Simulation summary

According to r2SCAN shifted to the HSE06 gap, orthorhombic SrSi₂O₅ (Cmce) has a refractive index at long wavelengths of 1.76, an electronic permittivity of 3.08, a refractive index at 589 nm of 1.77, a birefringence at long wavelengths of 0.017, a birefringence at 589 nm of 0.017 and a Abbe number of 80.